r²SCAN+rVV10 run on cubic SiGe(110) covered by TaN(10-10) (P-6m2) finished: d_min (film–substrate) = 1.79 Å, dipole potential step across the interface = 1.20 eV
DFT-HSE06 run on Ba3GeO5(100) surface in P4/ncc, tetragonal, terminated by Ba over O, from the bulk band edges finished: surface electron affinity = -0.68 eV